Computed values

When FeGa (space group #191) is calculated with GGA-PBEsol, the conventional cell volume (6 atoms) is 85.44 Å³.
We ran GGA-PBEsol on Ba2Zn3 (space group #164) and found that its conventional cell volume is 155.6 Å³, its number of formula units Z is 1 and its volume per atom is 31.12 Å³.